DFT results

La7As5Te (Cmcm)
functional: r²SCAN+rVV10
density of states at the Fermi energy: 0.50 per eV per atom

FeCa2TeO6 (P21/c)
functional: r²SCAN+U
ρ: 4.99 g/cm³
signed distance to the hull of all other phases (positive above): 31 meV per atom

Pt3Rh3Co2 (Pmmm)
functional: r2SCAN
volume magnetization μ_0M: 0.70 T
spin polarisation P(E_F): -19 %

GaSrSbO5 (C2/c), electron transport
functional: HSE06 with spin–orbit coupling
thermoelectric power at 300 K and a carrier density of 1e+18 cm⁻³: -357 uV/K
thermoelectric power at 300 K and a carrier density of 1e+19 cm⁻³: -172 uV/K
thermoelectric power at 300 K and a carrier density of 1e+20 cm⁻³: -49 uV/K

C8H16Au2N8Zn (C2/m)
functional: r²SCAN+rVV10
computed E_g (direct): 2.09 eV
computed fundamental gap including spin–orbit effects: 1.92 eV

V2NiPt5 (P4/mmm)
functional: r2SCAN
G-modulus: 112 GPa
E-modulus: 291 GPa

SrAgAl6 (P4/mmm)
functional: PBEsol
remark: without LO-TO splitting
top zone-centre optical mode: 388 1/cm

TaMnB3 (Cmcm)
functional: r2SCAN
C11: 475 GPa
C12: 114 GPa
C13: 156 GPa
C22: 540 GPa
C23: 116 GPa
C33: 625 GPa

Cs2Mn(SO4)F3 (P21/c)
functional: HSE06
high-frequency relative permittivity: 2.38
refr. index: 1.54
birefringence magnitude: 0.046
reflectance R (hν < E_g): 0.045
high-frequency polarizability α_∞: 15.0 Å³ per formula unit

PtCu3La2Ge4 (P-4m2), neutral Ge-on-Cu antisite defect (4-fold site), supercell size: 30 atoms, reference: pure elements
functional: HSE06
remark: doubtful: it includes the strain energy of another functional's geometry
energy of formation: 0.3 eV

Ag2BaO4 (I41/a)
functional: r2SCAN
bulk elastic modulus: 97 GPa

CdBe2Se3 (Fdd2), Cd on Se's site, site 16b at 0.03 0.42 0.62
functional: r²SCAN with HSE06 band edges
ZPL (e⁻ capture at q = +2): 1.69 eV
Franck-Condon shift d_FC for capture of an electron by a center of charge +2: 0.48 eV
average vibrational quantum for electron capture by a centre of charge +2: 26 meV
configuration-coordinate crossing-point barrier for electron capture by the +2 charge state: 0.75 eV
emission peak energy for radiative electron capture in charge state +2: 1.21 eV
photoluminescence linewidth at 300 K for recombination of a conduction-band electron with the defect in charge state +2: 0.39 eV

VO2 (I4/m)
functional: r²SCAN+U
V-projected mean phonon frequency: 303 1/cm
O-projected mean phonon frequency: 460 1/cm

Rb2BiSbO4 (C2), +1.5% uniaxial strain along [100]
functional: RS-DDH+SOC
computed E_g: 3.8 eV

TiCrSbO6 (P42nm)
functional: r²SCAN+U
cell volume per atom: 11 Å^3/atom

TiZrGe2N5 (C2/m)
functional: r2SCAN
magnetic moment per atom: 0.0 μB per atom

Zn3Cd2Se4Te (R3m)
functional: r2SCAN
orientationally averaged effective hole mass (harmonic average): 0.277 m0

BiLuRb2S4 (P2/m), under 4 GPa pressure
functional: PBEsol
cell volume per atom: 25 Å^3/atom

CuLaO3 (R-3c)
functional: r2SCAN
√⟨u²⟩ per Cartesian component for La at 0 K: 0.034 Å
√⟨u²⟩ per Cartesian component for Cu at 0 K: 0.034 Å
√⟨u²⟩ per Cartesian component for O at 0 K: 0.060 Å

InAuYb (P-62m), manganese dissolved at low concentration
functional: r2SCAN
remark: it replaces Au
E_sol at the solubility limit: 0.13 eV
volume change: -0.6 Å³ per solute atom
solute magnetic moment: 3.8 Bohr magnetons

PdAg2TlF8 (Cmmm)
functional: r2SCAN
computed E_g (direct): 0.59 eV
computed fundamental gap including spin–orbit effects: 0.49 eV

Sr5Si3 (I4/mcm), hole transport
functional: HSE06 with spin–orbit coupling
thermoelectric power at 900 K and a carrier density of 1e+18 cm⁻³: 1 uV/K
thermoelectric power at 900 K and a carrier density of 1e+19 cm⁻³: 3 uV/K
thermoelectric power at 900 K and a carrier density of 1e+20 cm⁻³: 14 uV/K
thermoelectric power at 900 K and a carrier density of 1e+21 cm⁻³: 53 uV/K

PtNiNbTa (P4mm)
functional: r2SCAN
density of states at the Fermi energy: 0.50 per eV per atom

NpBi3Ag3S8 (R-3m)
functional: r2SCAN
ΔH_f: -0.6 eV per atom

Cu5AgP (P4/mmm), neutral vacant Ag site, supercell of 28 atoms
functional: r2SCAN
near-Fermi-level density of states (DOS, window half-width ≈ 0.4 eV): 0.339 states/eV per atom

PbZrSr2O6 (R3)
functional: HSE06
computed E_g: 3.9 eV

Ba5Pt2Zn5 (C2/m)
functional: r2SCAN
bare Drude plasma energy: 2.76 eV
smallest eigenvalue of the unscreened plasma frequency tensor: 2.48 eV
lowest plasmon energy: 7.24 eV
plasmonic figure of merit −ε′/ε″ at 633 nm: 0.62
solar absorptance at zero transmittance: 42 %
VLT (10 nm film): 44 %

GaSc2Y3N6 (C2/m)
functional: PBEsol
lowest optical phonon frequency at Γ (imaginary shown as negative): -175.8 1/cm

C3H6ClN3O4 (Cmc21)
functional: GW (G0W0 from r²SCAN)
computed E_g (direct): 6.22 eV
VBM quasiparticle weight Z: 0.80
Z factor at the conduction band edge: 0.80

high-temperature clinoenstatite (MgSiO3)
functional: r2SCAN
electron effective mass for density of states calculations: 0.45 m0
N_C (300 K): 7.5e+18 per cm³
energy distance from the lowest conduction band to the next: 3.06 eV
effective hole mass: 4.3 m0
m_dh*: 4.5 m0
effective density of states at the valence band edge at 300 K: 2.4e+20 per cm³

Ir6Sc2P (Fm-3m)
functional: r2SCAN
L*: 82
redness (a*): -3
color parameter b*: 5
chroma C*: 6

Cs2SrV2O7 (C2/c)
functional: r2SCAN
E above hull: 0.0 meV per atom
cohesive energy (E_coh): 5.44 eV per atom
ρ: 4.07 g/cm³